{"formula": "triclinic V₂Cr₁₃", "sg": "P-1", "xc": "r2SCAN meta-GGA", "unit cell volume (Z = 1) [Å³]": 194.1}
{"formula": "tetragonal Rb₃Yb₂H₇", "sg": "I4/mmm", "xc": "DFT (PBE)", "unit cell volume [Å³]": 484.8, "number of atoms in the cell": 24}